* trigonal MgZn₂P₂ (#164): r2SCAN + SOC (remark: The undoped crystal's own electrons and holes change the coefficient by 10 μV/K or more up to 10¹⁸ per cm³ at 900 K, and the second set's often at heavier doping and lower temperature too. Those values hang on the gap, and on giving electrons and holes the same relaxation time. r2SCAN usually makes a gap too narrow. HSE06 gives these bands a gap of 1.22 eV) intrinsic S at 600 K -468 μV K⁻¹, intrinsic S at 900 K -318 μV K⁻¹
* cubic BST50 (BaSrTi₂O₆) (#225): GGA-PBEsol average high-frequency dielectric constant 6.519, direction-averaged n(0) 2.553, optical anisotropy Δn (ne − no) 0.000; vs expt.: Ba0.5Sr0.5TiO3 (alloy, Pm-3m): electronic permittivity = 5.72 (298 K, square of refractive index, film deposited at 40% OMR, refractive index squared), refractive index = 2.45 (film, at 470 nm, 298 K)
* In2SeS (P3m1): r2SCAN and r2SCAN+rVV10 (remark: signs depend on the cell's orientation) r33 -12.7 pm/V, r51 -2.43 pm/V, r22 -1.48 pm/V, r13 1.05 pm/V
* rhombohedral ordered CdTe₀.₂₅S₁.₇₅ (#146): the study of doping limits (r2SCAN+rVV10, against HSE06's band edges) p-type doping limit relative to the valence band maximum 0.00 eV
* MgHf3In4 (Pmna): r2SCAN meta-GGA colour parameter L* 79, CIELAB a* 0.00, CIELAB yellow-blue coordinate b* 1, metric chroma C*ab 1
* tetragonal Cs₂PoBr₄Cl₂ (#139): r2SCAN+rVV10 conduction-band effective mass 0.51 mₑ
* monoclinic BiAlO₃ (#14): r2SCAN meta-GGA energy separation between the two highest valence bands 0.00 eV
* rhombohedral KSrSCl (#160): TASK conduction-band effective mass 0.69 mₑ
* Zr2AuP (R-3m): r2SCAN meta-GGA ε1 at 633 nm 0.29, imaginary part of the dielectric constant at a wavelength of 633 nm 15
* tetragonal CuZn₄Ga (#140): r2SCAN meta-GGA Cu-3d N(EF) per eV per Cu atom 0.062, Zn-3d N(EF) per eV per Zn atom 0.007, Ga-4s N(EF) per eV per Ga atom 0.064, Ga-4p N(EF) per eV per Ga atom 0.33
* In4AsP3 (Amm2), electrons: HSE06 + SOC S (900 K, doping 1e+18 cm⁻³) -315 μV K⁻¹, S (900 K, doping 1e+19 cm⁻³) -144 μV K⁻¹
* monoclinic Ni₃GeS₅ (#11): r2SCAN+rVV10 formation energy -0.42 eV per atom
* tetragonal Ca₃Cr₂O₇ (#139): HSE06 hybrid DFT computed smallest valence-to-conduction band separation at the same k-point 2.36 eV
* tetragonal Ba₂Pt₄Ga₃Si (#115): r2SCAN meta-GGA plasma frequency 4.14 eV, square root of the mean-square Fermi velocity 5.00 ×10⁵ m/s, ρ0 × λ 16.0 ×10⁻¹⁶ Ω m², lowest plasma frequency ωp 2.06 eV, maximum plasma frequency 4.85 eV, ρ0λ along the best axis 11.8 ×10⁻¹⁶ Ω m²
* triclinic Ba(PF₆)F (#2), oxygen incorporated on the fluorine sublattice (OF), 2i site at (0.4, 0.69, 0.25), under the growth conditions most favorable for the defect: r2SCAN with HSE06 band edges defect formation energy of the +1 charge state for EF at the valence band edge 0.68 eV, defect formation energy of the 0 charge state for EF at the valence band edge 2.05 eV, defect formation energy of the -1 charge state for EF at the valence band edge 5.05 eV
* tetragonal NbVRu (#129): r2SCAN meta-GGA formation energy -0.26 eV per atom
* orthorhombic rubidium ruthenate (Rb₂RuO₄) (#62), (1 0 1) surface, outermost layer half a plane of O, subsurface half a plane of O and RuO₂: r2SCAN meta-GGA occupied surface-state energy relative to the VBM 0.59 eV, lowest empty surface level below the bottom of the conduction band 0.13 eV, isotropic surface stress f (tensile positive) -0.1 N/m
* ilmenite-type magnesium metagermanate, magnesium on the germanium site (MgGe): r2SCAN with HSE06 band edges (remark: further charges may be stable) zero-phonon line energy E_ZPL for capture of an electron by the defect with charge -1 3.41 eV, relaxation energy E_rel (electron capture, initial charge -1) 1.25 eV, average vibrational quantum for electron capture by a centre of charge -1 63 meV, lower bound on the Huang–Rhys factor S for electron capture in charge state -1 19.8, classical barrier for nonradiative electron capture in the -1 charge state 0.93 eV, vertical emission energy for radiative electron capture by the -1 state 2.16 eV
* Sr2SnGe3 (Pnma): r2SCAN meta-GGA average Bader volume of Sr 20.5 Å3, average Bader volume of Sn 28.2 Å3, average Bader volume of Ge 31.5 Å3
* monoclinic In₃AlSbAs₃ (#6): GGA-PBEsol bulk modulus B0 55 GPa
* tetragonal CaMgSn (#129), absolute temperature 300 K: r2SCAN meta-GGA phononic part of the thermal conductivity 4.4 W/m-K, isotope-pure lattice thermal conductivity (LTC) 4.6 W/m-K, lattice thermal conductivity at a crystallite size of 100 nm 3.0 W/m-K, lattice thermal diffusivity (D_lat) 3.0 mm²/s, CV 1.44 MJ/(m³ K), anharmonic linewidth/frequency (heat-capacity-weighted, %) 1.2
* orthorhombic LiMg₄Cu₄Ge₄ (#25): r2SCAN+rVV10, for the best-conducting or the mean polarisation lowest plasmon resonance energy (max-conductivity or avg. polarization) 1.82 eV
* monoclinic Tb₄Ga₂O₉ (#14): r2SCAN meta-GGA cell volume per atom 14.2 Å³ per atom
* monoclinic SrSn₆Bi₂ (#12): r2SCAN+rVV10 distance between nearest tin atoms 2.94 Å, nearest-neighbour Sn–Bi distance 3.02 Å, nearest-neighbour Sr–Sn distance 3.42 Å
* film of tetragonal TaTe₄(100) on monoclinic ZrO₂(11-1): r2SCAN+rVV10 with HSE06 band edges (remark: this method failed a lab check: a barrier's change between two metals on one substrate) n-SBH 2.74 eV, p-SBH 2.47 eV
* triclinic Mg₄TiN₄ (#2): HSE06 hybrid DFT computed energy band gap 2.78 eV
* Bi₂Te₃/SnS₂ heterobilayer: r2SCAN+rVV10 interlayer adhesion energy 13.2 meV/Å^2, interlayer distance 3.42 Å
* orthorhombic GeNb₃C₃Sn (#25), biaxially strained by +1% in the (001) plane: rVV10 lowest zone-center optical phonon frequency (negative if imaginary) 37.97 cm⁻¹
* triclinic C₁₄H₁₅N₃O₃ (#2): r2SCAN+rVV10 N 2p PDOS per atom integrated over occupied states 3.4, N 2p-band center vs. VBM (occupied states) -4.98 eV
* cubic Pd₄AuSe₈ (#216): r2SCAN meta-GGA DOS(EF) 0.45 per eV per atom
* tetragonal Au₃Cu₂Ge (#123): SCAN+rVV10 DOS near EF (about ±0.2 eV) 0.305 states/eV per atom
* rhombohedral MgAl₂Se₄ (#166), hydrogen in an interstitial position (Hᵢ), Δμ at the growth limit of lowest defect ΔHf: r2SCAN+rVV10 with HSE06 band edges defect formation energy of the +1 charge state for EF at the valence band edge 0.51 eV, defect formation energy of the -1 charge state for EF at the valence band edge 2.35 eV